PET-OMAD-S (machine-learned potential) gives CuHg2AlSe2S2 in Fmm2 a unit cell volume of 736.5 Å³, a number of atoms in the cell of 32 and a volume per atom of 23.02 Å³.
r2SCAN+U predicts that Zn₂WO₄ (zinc tungsten oxide) in C2/c has a unit cell volume (28 atoms) of 374.6 Å³.
N12 predicts that CuScSTe in C2/m has a unit cell volume (Z = 4) of 334.2 Å³.
DFT-PBEsol predicts that K₂NaYI₆ (potassium sodium yttrium iodide) in R3 has a unit cell volume (hexagonal axes) of 1263 Å³, a number of formula units Z of 3 and a volume per atom of 42.09 Å³.
DFT-HSE06 gives intermetallic Ti₃Mo₃AgCu in R3 a unit cell volume (hexagonal axes, 24 atoms) of 370.8 Å³.
DFT-r2SCAN predicts that GaAl₃P₄ (gallium aluminum phosphide) in Pmn2₁ has a unit cell volume of 328.0 Å³ and a number of formula units Z of 2.
PET-MAD-S 1.6 (machine-learned potential) predicts that Sn₅STe₄ in I4/mmm has a unit cell volume (20 atoms) of 622.1 Å³.
SevenNet-0+D3(BJ) (machine-learned potential) predicts that CdSrH₄F₈ in F222 has a unit cell volume (Z = 4) of 646.4 Å³.
DFT-PBEsol gives Y₃N₂ (yttrium nitride) in P3̄m1 a unit cell volume (5 atoms) of 89.55 Å³.
DFT (LDA) predicts that intermetallic CaMgGa₂Al in F222 has a unit cell volume of 399.6 Å³ and a number of formula units Z of 4.
rev-vdW-DF2 predicts that GaS (gallium sulfide) in R3̄m has a unit cell volume (hexagonal axes, 12 atoms) of 263.0 Å³.
r2SCAN+rVV10 predicts that NbCo2CdP3 in P21/m has a unit cell volume of 412.7 Å³ and a number of atoms in the cell of 28.
vdW-DF3-opt1 gives ZrPdSi (zirconium palladium silicide) in P6̄m2 a unit cell volume (Z = 1) of 49.43 Å³.
DFT-r2SCAN predicts that Ba3In2O5Te in P4/mmm has a unit cell volume of 217.7 Å³ and a number of formula units Z of 1.
PBE0 predicts that KBrF₆ in R3̄ has a unit cell volume (hexagonal axes) of 491.8 Å³, a number of atoms in the cell of 24 and a volume per atom of 20.49 Å³.
DFT-r2SCAN predicts that kesterite ZnCu₂SiSe₄ has a unit cell volume of 338.1 Å³ and a number of atoms in the cell of 16.